[MACE-MPA-0 (machine-learned potential)] cubic LaTiO3 (Pm-3m): cell volume V = 62.01 Å³, number of formula units Z = 1
[DFT (PBE)] Pb2K2O3 (I2_13): cell volume = 642.9 Å³, number of atoms in the cell = 28, volume per atom = 22.96 Å³
[SevenNet-0+D3(BJ) (machine-learned potential)] SbTaBr8 (P2/m): unit-cell volume = 314.1 Å³, number of formula units Z = 1
[DFT (PBEsol)] CuNaO2 (Cmc2_1): unit cell volume = 190.9 Å³, number of atoms in the cell = 16
[PET-MAD-S 1.6 (machine-learned potential)] Zn6AgRuSr2 (C2/m): unit cell volume (20 atoms) = 437.9 Å³
[DFT (r2SCAN)] In3Sr2 (Fdd2): volume of the unit cell = 1280 Å³, number of atoms in the cell = 40
[MACE-MPA-0+D3(BJ) (machine-learned potential)] ordered Cd0.5Zn0.5O (R3m): cell volume (hexagonal axes, 12 atoms) = 170.8 Å³
[PET-OMat-S (machine-learned potential)] YCa2N2 (C2/m): volume of the conventional unit cell (Z = 2) = 202.2 Å³
[HSE06+D3] Sn2TiS4Se2 (Cm): volume of the unit cell = 424.0 Å³, number of formula units Z = 2
[DFT (r2SCAN)] ordered In0.5Ga0.5N (P-42_1m): unit cell volume (64 atoms) = 854.4 Å³, volume per atom = 13.35 Å³
[DFT (PBEsol)] Ru5V (Cmmm): unit-cell volume = 159.9 Å³, number of formula units Z = 2
[PBEsol+U] ZnCdMg2Te4 (P3m1): unit cell volume = 257.3 Å³, number of formula units Z = 1, volume per atom = 32.17 Å³
[DFT (r2SCAN)] cubic CaRuO3 (Pm-3m): cell volume = 58.86 Å³, number of formula units Z = 1, volume per atom = 11.77 Å³
[MS0] Mg3Y6Al2In (Immm): unit cell volume = 608.0 Å³, number of atoms in the cell = 24, volume per atom = 25.33 Å³
[hybrid DFT (HSE06)] GaAgZr2 (P4/mmm): unit cell volume = 76.63 Å³, number of formula units Z = 1
[DFT (r2SCAN)] Pd2InGa (P21): conventional cell volume = 131.2 Å³, number of formula units Z = 2
[DFT (r2SCAN)] RhSe (P6_3/mmc): unit cell volume (4 atoms) = 67.76 Å³
[PET-OMat-S (machine-learned potential)] Ga2V12SiGe (Fm-3): unit cell volume = 864.1 Å³, number of formula units Z = 4, volume per atom = 13.50 Å³
[r2SCAN+rVV10] LaBa4CsSi6 (Pmmn): conventional cell volume = 743.8 Å³, number of formula units Z = 2, volume per atom = 30.99 Å³
[DFT (r2SCAN)] ZnCdMgSe2S (C2): cell volume V = 591.8 Å³, number of formula units Z = 4, volume per atom = 24.66 Å³
[DFT (PBE)] PbSi3 (R3m): conventional cell volume (hexagonal axes, Z = 3) = 305.3 Å³, volume per atom = 25.44 Å³
[PET-OMAD-S (machine-learned potential)] GeTiO3 (P4mm): unit cell volume (Z = 1) = 62.56 Å³
[DFT (PBEsol)] TaCa3O4 (Pm-3m): unit-cell volume = 98.13 Å³, number of atoms in the cell = 8
[GFN1-xTB (tight binding)] Ge: volume of the unit cell = 195.1 Å³, number of atoms in the cell = 8